First-principles data

Rb₂MnSnI₆ (R-3, rhombohedral) by r²SCAN+U+rVV10 => electron density-of-states effective mass 0.72 m0, effective density of states in the conduction band at 300 K 1.5e+19 per cm³, separation between the lowest conduction band and the next one of the same spin 0.50 eV, hole effective mass 1.9 m0, mdh* 2.7 m0, effective DOS Nv (T = 300 K) 1.1e+20 per cm³